Simulation summary

When MoW2Se2S4 [No. 187] is calculated with r²SCAN+rVV10, the unit-cell volume is 175.4 Å³ and the number of formula units Z is 1.
We ran r2SCAN meta-GGA on TaN [P63/mmc] and found that its cell volume is 42.60 Å³ and its number of formula units Z is 2.
When In5GaSb6 [P3m1] is calculated with r2SCAN meta-GGA, the cell volume V is 410.5 Å³ and the number of formula units Z is 1.
We ran PET-MAD-S 1.6 (machine-learned potential) on PtRu3 [No. 187] and found that its unit cell volume is 111.7 Å³ and its number of formula units Z is 2.